Simulation summary

r2SCAN predicts that TaTi3O3N [Amm2, no. 38] has a magnetic moment per formula unit of 0.00 μB. HSE06 gives Cs3KSO4Te [R3m, no. 160] a magnetic moment per formula unit of 0.00 μB. r²SCAN+U predicts that K3NiF6 [C2/m] has a magnetic moment per formula unit of 3.0 μB. r²SCAN+U predicts that Cs2V4O9 [I-42d] has a magnetic moment per formula unit of 0.00 μB.